Simulation summary

compound, symmetry, case, theory, remark, result, experiment
Co3OF5, Cm, -, r2SCAN+U, -, nearest-neighbour Co–O distance 1.73 Å; nearest-neighbour Co–F distance 1.97 Å, -
TiMn2S6, "P-3m1, no. 164", -, r2SCAN+rVV10, -, valence band effective density of states Nv at 300 K 7.6e+19 cm^-3; energy separation to the next valence band of the same spin 0.00 eV; separation of the valence-band edges of the two spin channels 0.05 eV, -
PNO, "Cc, no. 9", -, DD-r2SCANH, -, calculated minimum vertical band gap 9.021 eV, -
SrSnP2O8, "C2/c, no. 15", -, r2SCAN, -, "rms displacement of P along the a axis at 298 K 0.076 Å; √⟨u_b²⟩ of P at 298 K 0.064 Å; u_rms,∥c(P, 298 K) 0.072 Å; rms displacement of O along the a axis at 298 K 0.093 Å; √⟨u_b²⟩ of O at 298 K 0.094 Å; u_rms,∥c(O, 298 K) 0.097 Å", -
SnMgCaO4, "Imma, no. 74", -, r2SCAN, -, stiffness matrix element C11 185 GPa; stiffness matrix element C12 69.3 GPa; stiffness matrix element C13 117 GPa; stiffness matrix element C22 241 GPa; stiffness matrix element C23 113 GPa; stiffness matrix element C33 151 GPa, -
PbHgCa2, "Fm-3m, no. 225", -, r2SCAN, -, slope of Eg versus pressure 1.5 meV/GPa; calculated bandgap volume deformation potential αV -0.06 eV; calculated rate of change of the minimum vertical gap with the natural logarithm of volume -0.06 eV; hydrostatic bulk modulus 38.7 GPa, -
CsIO3, "R3m, no. 160", -, HSEsol, -, enthalpy of formation -0.94 eV per atom, CsIO3 (phase not stated): formation enthalpy -526.3 kJ/mol (298 K)
InAu8, "C2/m, no. 12", "(100) facet, 4.3 Å film", HSE06, doubtful, work function φ 4.95 eV, -
NiNa2H4, "I4/mmm, no. 139", "Zn_Ni, 1 in 9", vdW-DF-cx, doubtful: it includes the strain energy of another functional's geometry, substitution energy 0.50 eV, -
C12H8N2O4Zn, "Fdd2, no. 43", -, r2SCAN+SOC, -, valence-band spin-splitting energy 0.00 meV; spin-splitting energy ΔE (CB) 0.00 meV, -
RbGe3NbO9, P-6c2, -, r2SCAN, -, B/G 1.85; speed of longitudinal sound waves 5.45 km/s; S-wave velocity VS 3.06 km/s; average elastic wave velocity vm 3.40 km/s; Debye temperature 404 K; theoretical minimum κL 1.0 W/mK, -
Cu3Sr2O2Se2, "I4/mmm, no. 139", -, r2SCAN, -, stiffness matrix element C11 165 GPa; stiffness matrix element C12 64.1 GPa; stiffness matrix element C13 44.4 GPa; stiffness matrix element C33 96.3 GPa; stiffness matrix element C44 36.8 GPa; stiffness matrix element C66 52.3 GPa, -